First-principles data

- tetragonal calcium rhodium silicide (CaRh2Si2) (I4/mmm): r2SCAN meta-GGA unscreened plasma energy of free electrons 4.61 eV, least unscreened plasma energy over polarisations 4.15 eV, lowest plasmon 15.46 eV, plasmonic quality −ε1/ε2 at 633 nm 0.06, sunlight absorbed by an opaque piece 44 %, daylight through a 10 nm film 32 %
- trigonal barium tungsten oxide (Ba6W3O14) (P3): DFT (PBEsol) (remark: doubtful: it relaxed to a cell whose proportions differ from the given one's by over 8%) calculated band gap 0.00 eV
- zinc-blende BAs, migration of the cobalt interstitial, q = 0, unpaired electrons: 1: r2SCAN meta-GGA (remark: this method missed its lab check) migration barrier (in all three dimensions) 1.44 eV
- cubic CaGeF6 (Fm-3m), electron transport: r2SCAN + spin-orbit coupling Seebeck coefficient at 600 K (doping 1e+18 per cm³) -533 μV/K, Seebeck coefficient at 600 K (doping 1e+19 per cm³) -336 μV/K, Seebeck coefficient at 600 K (doping 1e+20 per cm³) -154 μV/K, Seebeck coefficient at 600 K (doping 1e+21 per cm³) -42 μV/K
- LaNi2In2 (C2/m), (010) surface, no spin: r2SCAN meta-GGA surface energy 1.19 J/m²
- La2Pt4AuP3 (P-4m2): r2SCAN meta-GGA unscreened plasma energy of free electrons 3.64 eV, least unscreened plasma energy over polarisations 2.62 eV, lowest plasmon 13.69 eV, sunlight absorbed by an opaque piece 49 %, daylight through a 10 nm film 26 %, width of hyperbolic range 0.00 eV
- Be3ZnTe3S (R3m): HSE06 hybrid DFT calculated band gap 2.58 eV
- monoclinic C10H12N2O10Zn2 (P21/c): HSE06 hybrid DFT calculated least direct gap 4.47 eV, calculated band gap with spin-orbit coupling 4.44 eV
- tetragonal intermetallic Ga5Al (I4/mcm): r2SCAN meta-GGA plasma frequency 8.13 eV, rms Fermi velocity 10.9 ×10⁵ m/s, resistivity times mean free path 8.72 ×10⁻¹⁶ Ω m², lowest plasma frequency 7.43 eV, highest plasma frequency 9.39 eV, resistivity times mean free path along best axis 7.10 ×10⁻¹⁶ Ω m²
- orthorhombic intermetallic Sc6IrZn5 (Cmmm): r2SCAN meta-GGA formation energy -0.55 eV per atom
- BeSiSb2 (I-42d): r2SCAN+rVV10 nearest neighbours (Be–Sb) 2.44 Å, nearest neighbours (Si–Sb) 2.58 Å
- triclinic V2O3F3 (P1): r2SCAN+U shifted to the HSE06 gap refractive index at 589 nm (at 57° from a) 2.04, refractive index at 589 nm (at 34° from b) 2.18, refractive index at 589 nm (at 35° from c) 2.42
- La3Al2Sn4 (C2/m): r2SCAN meta-GGA mean Bader basin volume (La) 25.5 Å³, mean Bader basin volume (Al) 18.8 Å³, mean Bader basin volume (Sn) 35.3 Å³
- cubic magnesium yttrium carbide (MgY3C) (Pm-3m): MACE-MPA-0 (machine-learned potential) longitudinal speed of sound in a polycrystal 5.322 km/s, transverse speed of sound in a polycrystal 3.072 km/s, elastic Debye temperature 349.5 K
- triclinic MgCrP2O7 (P-1): r2SCAN+U magnetic moment 0.36 μB per atom
- CdZnSeS (P3m1), at 300 K: r2SCAN meta-GGA frequency below which heat is carried in 100 nm grains (50%) 57 cm-1, frequency below which heat is carried in 100 nm grains (90%) 110 cm-1
- orthorhombic CsNpSeF2 (Cmcm): r2SCAN+rVV10 magnetisation 0.36 T, spin polarisation at Fermi level 100 %
- ScRhSb2 (P-3m1): r2SCAN meta-GGA colour CIELAB (L*) 77, colour CIELAB (a*) -2, colour CIELAB (b*) 8, colour CIELAB (C*) 9
- tetragonal CrSnSbO6 (P42nm), at 600 K: r2SCAN+U median free path (heat carriers) 52 nm, median speed (heat carriers) 3.9 km/s, median lifetime (heat carriers) 11 ps
- tetragonal lead zirconium oxide (PbZrO4) (I41md): r2SCAN meta-GGA elastic constant (C11) 351 GPa, elastic constant (C12) 10.8 GPa, elastic constant (C13) 145 GPa, elastic constant (C33) 337 GPa, elastic constant (C44) 72.9 GPa, elastic constant (C66) 28.3 GPa
- tetragonal CsAuCl3 perovskite (I4/mmm): r2SCAN+rVV10 hole mass (in the ab plane) 0.17 m_e, hole mass (along c) 1.0 m_e
- tetragonal intermetallic TiPtNiCd (I-4m2): SevenNet-0 (machine-learned potential) (remark: doubtful: it relaxed to a cell whose proportions differ from the given one's by over 8%) volume 15.6 Å³ per atom
- tetragonal strontium molybdenum oxide (Sr8Mo8O23) (I4/mmm), double counting: following, bands: r2scan, kelvin: 600: r2SCAN+DMFT at 600 K magnetic ions' share of the states at the poorer edge of the gap by DMFT, taken as 0 if there is no gap or a wide band sets it 0.00 %
- MgNiP (Pnma): r2SCAN meta-GGA formation energy -0.65 eV per atom